DFT results

When Rb$_{3}$NbTe$_{3}$Se (R3m) is calculated with r2SCAN+rVV10, the formation energy relative to the convex hull is 34 meV per atom, the cohesive energy (E$_{coh}$) is 3.48 eV atom⁻¹, the theoretical density is 4.18 g/cc and the formation enthalpy with spin-orbit coupling is -1.041 eV atom⁻¹.
When the Ba-Ni-Sn compound BaNiSn$_{2}$ (R-3m) is calculated with r²SCAN, the average QTAIM charge of Ba is 1.19 e, the average QTAIM charge of Ni is -0.51 e and the average QTAIM charge of Sn is -0.34 e.